First-principles data

Sr2Sc2O5 (Ima2) by HSE06 => total magnetic moment per formula unit 0.00 μB
sodium hexafluorovanadate(III) (P21/c, monoclinic) by r²SCAN+U => total magnetic moment per formula unit 2.0 μB